DFT results

PBE gives Hg$_3$Se$_2$Te in P$\bar{3}$m1, #164 a unit-cell volume of 155.7 Å³ and a number of formula units Z of 1.

HSE06 gives BiMn3(IO3)(SeO3)7 in P1 a unit-cell volume (36 atoms) of 570.2 Å³.

r2SCAN+rVV10 predicts that Tl$_2$AgVSe$_4$ in Fddd, #70 has a unit-cell volume (64 atoms) of 1757 Å³ and a volume per atom of 27.46 Å³.

r2SCAN gives Pb2SnZrO6 in P4/mmm a unit-cell volume of 139.8 Å³ and a number of formula units Z of 1.

r2SCAN gives Cu2CdGeSe2S2 in P1 a unit-cell volume (Z = 1) of 171.5 Å³.

PBEsol predicts that LiAg$_3$O$_2$ in R$\bar{3}$m, #166 has a unit-cell volume (hexagonal axes, 18 atoms) of 289.3 Å³ and a volume per atom of 16.07 Å³.

r2SCAN+rVV10 gives Sr$_2$HfSnO$_6$ in Fm$\bar{3}$m, #225 a unit-cell volume of 542.0 Å³ and a number of atoms in the cell of 40.

PBE predicts that Cu2InGaO4 in P-3m1 has a unit-cell volume of 101.9 Å³ and a number of atoms in the cell of 8.

PET-OMat-S (machine-learned potential) predicts that Y2Fe2In in Cmmm has a unit-cell volume of 209.8 Å³, a number of atoms in the cell of 10 and a volume per atom of 20.98 Å³.

Buckingham (force field) gives TiO2-II in Pbcn a unit-cell volume of 120.1 Å³ and a number of atoms in the cell of 12.

MACE-MPA-0 (machine-learned potential) gives PtCo$_2$Cu$_2$Al$_5$ in C2/m, #12 a unit-cell volume (20 atoms) of 276.2 Å³.

HSE06 gives Y3PBi2 in P-3m1 a unit-cell volume of 168.6 Å³ and a number of formula units Z of 1.